| Formula | Space group | System | Method | Remark | Result |
|---|---|---|---|---|---|
| GdCuO2 | P6_3/mmc, No. 194 | temperature: 300 | HSE | without scattering by spins | lattice thermal conductivity along the most conductive direction at 300 K from the Boltzmann transport equation with HSE06 24.27 W/m-K; Tr(κL)/3 of the isotope-pure crystal at 300 K from the phonon Boltzmann equation with HSE06 20.42 W/m-K; a-axis lattice thermal conductivity at 300 K (BTE, HSE06) 17.85 W/m-K; phononic thermal conductivity κph parallel to the crystallographic b axis at 300 K from the BTE at the HSE06 level 17.85 W/m-K; lattice thermal cond. κ_latt ∥ c (T = 300 K, HSE06, Boltzmann eq.) 24.27 W/m-K |
| InGa7Te2Se6 | P3m1, No. 156 | +2.4% (0001) biaxial strain | HSE06+D3 | doubtful: the cell may not be fully relaxed | volume 27.8 Å³ per atom |
| BeB2S4 | I-4 | - | G0W0@r2SCAN, with spin-orbit coupling where it matters, averaged at 300 K, over all directions | - | direction-averaged hole mass from G0W0 0.79 m_0 |
| Na3PaV2Te6 | C2/m, No. 12 | - | r2SCAN+rVV10 | - | volume 28.0 Å³ per atom |
| La8Cu7MnO24 | Pm-3m, No. 221 | - | r2SCAN+U | - | enthalpy of formation -2.35 eV/atom |
| TiAg4Zn5 | P4/mmm, No. 123 | - | r²SCAN | - | Vzz(Ti) 1.57 ×10²¹ V/m²; Ti quadrupolar asymmetry parameter ηQ 0.00; magnitude of e²qQ/h at the Ti site 9.39 MHz; frequency of the uppermost Ti NQR line 2.01 MHz |
| CaTi2O5 | Pbam, No. 55 | (100) face, terminated by 2 O, with Ca and TiO2 beneath, from the bulk band edges | r²SCAN | - | surface ionisation energy 7.33 eV |
| Y6Te3SeS2 | C2/m, No. 12 | - | r2SCAN+rVV10 | - | elastic constant C44 60.8 GPa; elastic constant C55 60.9 GPa; elastic constant C66 38.2 GPa; elastic constant C15 -27.4 GPa; elastic constant C25 27.4 GPa; elastic constant C35 0.2 GPa |